At the r²SCAN level, Mg3Pt2In (Cmmm) shows a plasma frequency of 6.00 eV, an RMS Fermi velocity of 8.91 ×10⁵ m/s, a λ × ρ0 of 12.6 ×10⁻¹⁶ Ω m², a plasma frequency along the direction where it is lowest of 5.74 eV, a largest intraband plasma frequency of 6.29 eV and a ρ × λ (best axis) of 11.8 ×10⁻¹⁶ Ω m².
According to r²SCAN+rVV10 with HSE06 band edges, a vacancy on the Se sublattice in Ag2HgSnTeSe3 (Cm) (site 2a at 0.84 0 0.72, in the growth that favours it most) (remark: further charges may be stable) has a charge-state 0 formation energy (EF at the VB maximum) of 1.19 eV.
According to r²SCAN, YSc5Se3S3 (Cm) has a near-Fermi-level density of states (DOS, window half-width ≈ 0.4 eV) of 0.320 states/eV per atom, a highest Γ-point phonon frequency of the simulation cell of 354.6 cm^-1 and an energy relative to the composition-weighted average of Sc2SeS and Y2SeS in their R3m forms of 20.23 meV per atom.
According to r²SCAN, KTlH2Cl4 (I422) has a VBM-referenced center of mass of the occupied H 1s partial DOS of -5.51 eV, a 3p orbital population per Cl atom (occupied states) of 5.5 and a VBM-referenced center of mass of the occupied Cl 3p partial DOS of -1.96 eV.
At the r²SCAN+rVV10 level, RbMgScBr6 (P-31c) (remark: without LO-TO splitting) shows a highest optical phonon frequency at Γ of 320 cm^-1.
According to r²SCAN, LaCo3Ga2 (0001) (P6/mmm) (outermost layer LaCo9, subsurface La2Ga6) has a work function φ of 3.70 eV.
According to r²SCAN, Ba2Pt3CuSi4 (P-4m2) has a modulus of elasticity in shear of 35.4 GPa, a Young's modulus of 92.8 GPa, a Poisson's ratio of 0.31, a ρ of 8.80 g cm⁻³, a hydrostatic bulk modulus of 73.9 GPa and a universal anisotropic index of 1.7.
At the r²SCAN level, Tc2As3 (P-1) shows a bare conduction-electron plasma energy Ep of 1.33 eV, a lowest bare plasma energy over all polarisations of 0.91 eV, a position of the lowest plasmon resonance of 21.96 eV, a solar absorptance αs (opaque) of 52 %, a fraction of daylight transmitted by a 10-nm-thick film of 25 % and a spectral width of the hyperbolic regime of 0.00 eV.
At the r²SCAN level, SmPO4 (P6422) (at 600 K) shows a 50% thermal conductivity accumulation frequency of 58 cm^-1 and a 90% thermal conductivity accumulation frequency of 298 cm^-1.
According to r²SCAN, Sr2InSbO6 (C2/m) has a hole mass along the b-axis of 1.5 m0, a hole effective mass at 2° from the c axis of 1.9 m0 and a hole effective mass at 2° from the a* axis of 3.2 m0.
At the r²SCAN level, YIr2Sn2 (P4/nmm) shows an interband part of Im ε(ω) at a photon energy of 0.5 eV of 45, an interband part of Im ε(ω) at a photon energy of 0.75 eV of 45, an interband part of Im ε(ω) at a photon energy of 1 eV of 38, an interband part of Im ε(ω) at a photon energy of 1.25 eV of 24, an interband part of Im ε(ω) at a photon energy of 1.5 eV of 18 and an interband part of Im ε(ω) at a photon energy of 2 eV of 16.
According to r²SCAN, Sm2Co2Si2B (001) (C2/m) (no spin) has a surface energy of 1.16 J m-2.